[a learned potential, harmonic, at constant volume, without any electrons' part, on a structure that the potential relaxed and DFT didn't] BaV2F12 (space group Fd-3): constant-volume heat capacity C_V at 298 K (MLIP, harmonic approximation) = 298 J/(mol K)
[PET-OMAD-S (machine-learned potential)] Al2B4N5Sb (space group R3): lowest ω_opt(Γ) (< 0 if imaginary) = 217.1 1/cm, average linear thermal expansion coefficient at 300 K = 5.405 ppm/K, Grüneisen parameter at 300 K = 1.158, C_p at 300 K = 171.2 J/(mol K), 298.15 K entropy = 117.97 J/(mol K)